Calculated properties

With r2SCAN meta-GGA, we obtain for Be₉Cu₈Zr₂ [R3̄m, No. 166] an energy of formation of -0.20 eV/atom.
With DFT (PBE), we obtain for CsLa2Au3Si3 [P-6m2] an energy of formation of -0.61 eV/atom.
Calculations on platinum(IV) bromide [P2/c, No. 13] with r2SCAN+rVV10 yield an energy of formation of -0.31 eV/atom. Measurements on PtBr4 (Pbca) find a formation enthalpy of -156.5 kJ/mol (298 K).
Calculations on La₂GeI₂ [R3̄m, No. 166] with r2SCAN+D4 yield an energy of formation of -1.51 eV/atom.